Calculated properties

ZnTi4N2S [No. 187]; DFT-r2SCAN; interband ε2 (3 eV): 11; interband ε2 (5 eV): 8.9
Ag5Au2Zn5 [No. 12]; DFT-r2SCAN; interband ε2 (3 eV): 9.1; interband ε2 (5 eV): 3.5
ScZrCu2Sn2 [No. 156]; DFT-r2SCAN; interband ε2 (0.5 eV): 14; interband ε2 (0.75 eV): 17; interband ε2 (1 eV): 21; interband ε2 (1.25 eV): 20; interband ε2 (1.5 eV): 22; interband ε2 (2 eV): 22
Sr2FeZrO6 [No. 123]; r²SCAN+U; interband ε2 (3 eV): 4.7; interband ε2 (5 eV): 0.76
Cu3Au2Si [No. 8]; DFT-r2SCAN; interband ε2 (3 eV): 9.5; interband ε2 (5 eV): 6.4
Y2Rh2CuSi3 [No. 38]; DFT-r2SCAN; interband ε2 (0.5 eV): 41; interband ε2 (0.75 eV): 38; interband ε2 (1 eV): 25; interband ε2 (1.25 eV): 22; interband ε2 (1.5 eV): 20; interband ε2 (2 eV): 14
Y6Rh5Pt [No. 65]; DFT-r2SCAN; interband ε2 (3 eV): 9.5; interband ε2 (5 eV): 8.7
IrCu4Zn5 [No. 123]; DFT-r2SCAN; interband ε2 (0.5 eV): 100; interband ε2 (0.75 eV): 52; interband ε2 (1 eV): 34; interband ε2 (1.25 eV): 21; interband ε2 (1.5 eV): 14; interband ε2 (2 eV): 8.6
Ti3Nb3Ir2 [R32]; DFT-r2SCAN; interband ε2 (0.5 eV): 114; interband ε2 (0.75 eV): 62; interband ε2 (1 eV): 52; interband ε2 (1.25 eV): 48; interband ε2 (1.5 eV): 45; interband ε2 (2 eV): 33
Cu3Au12In [No. 123]; DFT-r2SCAN; interband ε2 (0.5 eV): 102; interband ε2 (0.75 eV): 35; interband ε2 (1 eV): 14; interband ε2 (1.25 eV): 7.1; interband ε2 (1.5 eV): 4.2; interband ε2 (2 eV): 4.0
ThSi2 [I41/amd]; DFT-r2SCAN; interband ε2 (3 eV): 14; interband ε2 (5 eV): 11
YRhPdAu [Pmmm]; DFT-r2SCAN; interband ε2 (3 eV): 21; interband ε2 (5 eV): 6.9
In6Sn [R-3]; DFT-r2SCAN; interband ε2 (0.5 eV): 127; interband ε2 (0.75 eV): 53; interband ε2 (1 eV): 38; interband ε2 (1.25 eV): 45; interband ε2 (1.5 eV): 37; interband ε2 (2 eV): 20
U2N2Se [No. 164]; DFT-r2SCAN; interband ε2 (3 eV): 6.1; interband ε2 (5 eV): 6.2
Rh5ZnGa4 [No. 123]; DFT-r2SCAN; interband ε2 (3 eV): 13; interband ε2 (5 eV): 4.5
Y5TeS4 [No. 12]; DFT-r2SCAN; interband ε2 (3 eV): 2.0; interband ε2 (5 eV): 4.5
Nb10Ga3Sn3 [No. 42]; DFT-r2SCAN; interband ε2 (0.5 eV): 69; interband ε2 (0.75 eV): 46; interband ε2 (1 eV): 35; interband ε2 (1.25 eV): 30; interband ε2 (1.5 eV): 28; interband ε2 (2 eV): 22
CaTiRh [No. 129]; DFT-r2SCAN; interband ε2 (0.5 eV): 24; interband ε2 (0.75 eV): 16; interband ε2 (1 eV): 23; interband ε2 (1.25 eV): 27; interband ε2 (1.5 eV): 22; interband ε2 (2 eV): 10
ScPt5Sb [No. 123]; DFT-r2SCAN; interband ε2 (3 eV): 17; interband ε2 (5 eV): 8.4
SrIn4Sn4 [No. 137]; DFT-r2SCAN; interband ε2 (0.5 eV): 85; interband ε2 (0.75 eV): 106; interband ε2 (1 eV): 95; interband ε2 (1.25 eV): 79; interband ε2 (1.5 eV): 64; interband ε2 (2 eV): 33
SrIr2Zn2 [I4/mmm]; DFT-r2SCAN; interband ε2 (0.5 eV): 25; interband ε2 (0.75 eV): 20; interband ε2 (1 eV): 22; interband ε2 (1.25 eV): 23; interband ε2 (1.5 eV): 25; interband ε2 (2 eV): 30
Pb2EuS3 [No. 164]; r²SCAN+rVV10; interband ε2 (0.5 eV): 4.0; interband ε2 (0.75 eV): 4.6; interband ε2 (1 eV): 5.0; interband ε2 (1.25 eV): 4.2; interband ε2 (1.5 eV): 1.9; interband ε2 (2 eV): 2.3
Ba4RhGa3 [No. 25]; DFT-r2SCAN; interband ε2 (3 eV): 7.7; interband ε2 (5 eV): 4.2
Ti5Sn3P [P63/mcm]; DFT-r2SCAN; interband ε2 (0.5 eV): 47; interband ε2 (0.75 eV): 36; interband ε2 (1 eV): 31; interband ε2 (1.25 eV): 29; interband ε2 (1.5 eV): 28; interband ε2 (2 eV): 17
Ca2PtGe [No. 11]; DFT-r2SCAN; interband ε2 (0.5 eV): 29; interband ε2 (0.75 eV): 17; interband ε2 (1 eV): 19; interband ε2 (1.25 eV): 24; interband ε2 (1.5 eV): 21; interband ε2 (2 eV): 9.0
La2Pt4InSi3 [No. 115]; DFT-r2SCAN; interband ε2 (0.5 eV): 71; interband ε2 (0.75 eV): 52; interband ε2 (1 eV): 27; interband ε2 (1.25 eV): 18; interband ε2 (1.5 eV): 15; interband ε2 (2 eV): 11
Th4SiPTe2 [No. 10]; r²SCAN+rVV10; interband ε2 (0.5 eV): 34; interband ε2 (0.75 eV): 17; interband ε2 (1 eV): 14; interband ε2 (1.25 eV): 21; interband ε2 (1.5 eV): 14; interband ε2 (2 eV): 5.5
HfTi3N2 [No. 164]; DFT-r2SCAN; interband ε2 (3 eV): 11; interband ε2 (5 eV): 9.3
Sc6SiTe3S2 [C2/m]; DFT-r2SCAN; interband ε2 (0.5 eV): 32; interband ε2 (0.75 eV): 9.1; interband ε2 (1 eV): 3.8; interband ε2 (1.25 eV): 5.1; interband ε2 (1.5 eV): 9.9; interband ε2 (2 eV): 11
BaCu4As3 [No. 123]; DFT-r2SCAN; interband ε2 (0.5 eV): 43; interband ε2 (0.75 eV): 16; interband ε2 (1 eV): 14; interband ε2 (1.25 eV): 21; interband ε2 (1.5 eV): 14; interband ε2 (2 eV): 6.2
Zr3Pd2Zn [P4/mmm]; DFT-r2SCAN; interband ε2 (3 eV): 7.1; interband ε2 (5 eV): 10
ZnGaSnSb3 [No. 44]; r²SCAN+rVV10; interband ε2 (3 eV): 21; interband ε2 (5 eV): 9.5